DFT results

formula, symmetry, theory, result
tetragonal EuNi2Si2, I4/mmm, DFT-r2SCAN, "volume dependence of the magnetic moment, ∂ln m/∂ln V -0.04; bulk modulus −V(∂P/∂V) 111 GPa"
Sr2RhPdN, P4/mmm, DFT-r2SCAN, cell volume per atom 22 Å^3/atom